r2SCAN gives AlCuHf (P-6m2, no. 187) an energy above hull of 58 meV/atom, a cohesive energy of 5.00 eV/atom, a states at Fermi level of 0.47 per eV per atom, an unenhanced Sommerfeld coefficient of 3.30 mJ/(mol K²), a density of 9.14 g/cm³ and a formation energy with spin-orbit coupling of -0.382 eV/atom.

a learned potential, quasi-harmonic to first order, at constant pressure, without any electrons' part, on a structure that the potential relaxed and DFT didn't predicts that MgNi (Fd-3m) has a heat capacity at constant pressure at 300 K by a learned potential of 46.8 J/(mol K).

r2SCAN gives Ni4La2Ge3Sb (P4mm, no. 99) an energy above hull of 40 meV/atom, a cohesive energy of 4.77 eV/atom, a states at Fermi level of 0.68 per eV per atom, an unenhanced Sommerfeld coefficient of 16.1 mJ/(mol K²), a density of 7.80 g/cm³ and a formation energy with spin-orbit coupling of -0.704 eV/atom.

r2SCAN gives NbGe (P213) an isochoric heat capacity (50 K) of 11.6 J/(mol K), an isochoric heat capacity (100 K) of 30.0 J/(mol K), an isochoric heat capacity (200 K) of 43.2 J/(mol K), an isochoric heat capacity (298 K) of 46.6 J/(mol K), an isochoric heat capacity (600 K) of 49.0 J/(mol K) and an isochoric heat capacity (1000 K) of 49.6 J/(mol K).

r2SCAN predicts that Hf2N2O (I4/mmm) has a lowest optical phonon at the zone centre (negative if imaginary) of 172.0 cm⁻¹, a heat capacity at constant pressure at 300 K of 93.05 J/(mol K) and an entropy at 298.15 K of 103.20 J/(mol K).

r2SCAN gives Cu2CoLa2 (C2/m, no. 12) an energy above hull of 92 meV/atom, a cohesive energy of 4.13 eV/atom, a states at Fermi level of 0.61 per eV per atom, an unenhanced Sommerfeld coefficient of 7.15 mJ/(mol K²) and a density of 6.94 g/cm³.

r2SCAN gives ZnCo2YGe2 (P-3m1, no. 164) an energy above hull of 61 meV/atom, a cohesive energy of 4.21 eV/atom, a states at Fermi level of 0.51 per eV per atom, an unenhanced Sommerfeld coefficient of 7.14 mJ/(mol K²) and a density of 7.44 g/cm³.

r2SCAN+rVV10 predicts that NbCoTe2 (Cmce, no. 64) has an energy above hull of 78 meV/atom, a cohesive energy of 4.57 eV/atom, a states at Fermi level of 0.54 per eV per atom, an unenhanced Sommerfeld coefficient of 5.12 mJ/(mol K²), a density of 7.44 g/cm³ and a formation energy with spin-orbit coupling of -0.366 eV/atom.

PBEsol+DMFT predicts that In2Pd4Ti3 (P-3m1, no. 164) has an electronic heat capacity coefficient γ of 26.919 mJ/(mol K²).

r2SCAN predicts that InZrHf2 (P4/mmm, no. 123) has an energy above hull of 6 meV/atom, a cohesive energy of 5.42 eV/atom, a states at Fermi level of 0.75 per eV per atom, an unenhanced Sommerfeld coefficient of 7.12 mJ/(mol K²), a density of 10.75 g/cm³ and a formation energy with spin-orbit coupling of -0.217 eV/atom.

r2SCAN gives 2H-Ag an electrons part of heat capacity of 0.2 J/(mol K).

r2SCAN predicts that NiBi2 in which platinum replaces 2 of 8 nickel atoms has a volume change on forming from the elements of -13.45 %, a heat of formation of -0.0307 eV/atom and an energy above competing phases of 0.0383 eV/atom.